First-principles data

At the DFT-r2SCAN level, rhombohedral Ba4 O12 Ta2 W1 (space group R3m, No. 160) shows an E above hull of 0.0 meV atom⁻¹, a cohesive energy of 6.65 eV per atom, a D_calc of 7.87 g/cm³ and a formation energy per atom including spin-orbit coupling of -3.168 eV per atom. At the DFT-r2SCAN level, TlAlO2 (space group R32) shows an E above hull of 0.0 meV atom⁻¹, a cohesive energy of 5.17 eV per atom, a D_calc of 7.36 g/cm³ and a formation energy per atom including spin-orbit coupling of -2.289 eV per atom. According to r²SCAN+rVV10, monoclinic Br4 Cl2 In2 Pa1 (space group C2/m, No. 12) has an E above hull of 22 meV atom⁻¹, a cohesive energy of 3.72 eV per atom, a D_calc of 4.75 g/cm³ and a formation energy per atom including spin-orbit coupling of -1.415 eV per atom. According to DFT-r2SCAN, rhombohedral Ag6 Au1 Ba12 (space group R3̄, No. 148) has an E above hull of 65 meV atom⁻¹, a cohesive energy of 2.57 eV per atom, a D_calc of 4.64 g/cm³ and a formation energy per atom including spin-orbit coupling of -0.196 eV per atom. According to r²SCAN+rVV10, trigonal Br3 Cl4 Nb3 Se1 (space group P3m1, No. 156) has an E above hull of 3 meV atom⁻¹, a cohesive energy of 4.39 eV per atom and a D_calc of 4.62 g/cm³. At the DFT-r2SCAN level, monoclinic K3 Np1 O6 Rb2 (space group C2/m, No. 12) shows an E above hull of 11 meV atom⁻¹, a cohesive energy of 4.31 eV per atom, a D_calc of 4.46 g/cm³ and a formation energy per atom including spin-orbit coupling of -2.221 eV per atom. At the r²SCAN+U level, tetragonal Cs2 O9 V4 (space group P4₂/m, No. 84) shows an E above hull of 0.0 meV atom⁻¹ and a D_calc of 4.06 g/cm³. At the DFT-r2SCAN level, trigonal As2 Ba1 O8 Sn1 (space group P3̄, No. 147) shows an E above hull of 14 meV atom⁻¹, a cohesive energy of 4.72 eV per atom, a D_calc of 5.02 g/cm³ and a formation energy per atom including spin-orbit coupling of -1.903 eV per atom. According to r²SCAN+rVV10, rhombohedral K4 La3 Np1 S8 (space group R3̄m, No. 166) has an E above hull of 0.0 meV atom⁻¹, a cohesive energy of 5.01 eV per atom, a D_calc of 3.92 g/cm³ and a formation energy per atom including spin-orbit coupling of -2.122 eV per atom. According to DFT-r2SCAN, monoclinic Li4 O6 Rh1 Si1 (space group C2, No. 5) has an E above hull of 47 meV atom⁻¹, a cohesive energy of 4.90 eV per atom and a D_calc of 4.25 g/cm³. At the r²SCAN+rVV10 level, C8H11ClCuN2O3S (space group P-1) shows an E above hull of 224 meV atom⁻¹, a cohesive energy of 4.57 eV per atom and a D_calc of 2.03 g/cm³. According to DFT-r2SCAN, cubic Cs2 F6 Na1 Np1 (space group Fm3̄m, No. 225) has an E above hull of 16 meV atom⁻¹, a cohesive energy of 4.61 eV per atom, a D_calc of 5.41 g/cm³ and a formation energy per atom including spin-orbit coupling of -3.391 eV per atom. According to r²SCAN+rVV10, orthorhombic Am1 Cl1 I1 (space group Pnma, No. 62) has an E above hull of 0.0 meV atom⁻¹, a cohesive energy of 3.95 eV per atom, a D_calc of 7.71 g/cm³ and a formation energy per atom including spin-orbit coupling of -2.062 eV per atom. According to r²SCAN+U, monoclinic Cs3 F6 Np1 (space group C2/m, No. 12) has an E above hull of 16 meV atom⁻¹ and a D_calc of 4.90 g/cm³. At the DFT-r2SCAN level, KCaPO4 (space group Pnma) shows an E above hull of 0.0 meV atom⁻¹, a cohesive energy of 5.40 eV per atom and a D_calc of 3.20 g/cm³. According to r²SCAN+U, KCrW2O8 (space group P-3m1) has an E above hull of 35 meV atom⁻¹ and a D_calc of 4.99 g/cm³.